DFT results

We ran r²SCAN+rVV10 on Ta(110) on SrHfO3(001) (orthorhombic perovskite structure) (remark: this method failed a lab check: a work of adhesion's change between two substrates) and found that its work of separation is 2.17 J/m², its work of adhesion (at most twice the metal's surface energy) is 2.17 J/m² and its contact angle is 104 degrees. We ran r²SCAN+rVV10 on face-centered cubic Ag(100) on top of cubic NaBr(100) (remark: this method failed a lab check: work of separation) and found that its work of separation is 0.416 J/m². When rhombohedral RbPrSe2(0001) on top of trigonal TiS2(0001) is calculated with r²SCAN+rVV10, the work of separation is 0.39 J/m², the shortest distance across is 3.26 Å and the interface dipole is -3.57 eV. When tetragonal AgAlS2(101) on top of tetragonal SrHCl(001) is calculated with r²SCAN+rVV10, the work of separation is 0.257 J/m², the shortest distance across is 2.32 Å and the interface dipole is 0.931 eV.